{"formula": "Na3MoO3F3", "sg": "R3", "xc": "r2SCAN+rVV10", "net magnetic moment [μB per formula unit]": 0.00}
{"formula": "orthorhombic Ni3O2(BO3)", "sg": "Pbam", "xc": "r²SCAN", "remark": "the magnetic order is undecided", "net magnetic moment [μB per formula unit]": 3.00}